Calculated properties

orthorhombic Zr6IrN4 (space group Cmcm, No. 63) by HSE => theoretical E_gap with SO coupling 0.00 eV
Sb2S3 (space group P21/c), electrons by HSE06 + SOC => highest power factor normalised by the relaxation time at 600 K with a Seebeck coefficient of magnitude no less than 100 microvolts per K 14 ×10¹⁰ W/(m K² s)
NbNi4Ag (space group F-43m) by r²SCAN => zz component of the Nb electric-field-gradient tensor in its principal axis system 0.00 ×10²¹ V/m², zz component of the Ni electric-field-gradient tensor in its principal axis system -3.42 ×10²¹ V/m², η of the EFG at Ni 0.00, size of the Ni NMR quadrupolar coupling CQ 13.4 MHz, highest NQR transition frequency for Ni 6.71 MHz, zz component of the Ag electric-field-gradient tensor in its principal axis system 0.00 ×10²¹ V/m²
monoclinic LiPa8S17 (space group C2/m, No. 12) by r²SCAN => product of resistivity and electron mean free path along the least favourable axis 411 ×10⁻¹⁶ Ω m², transport spin polarization 100 %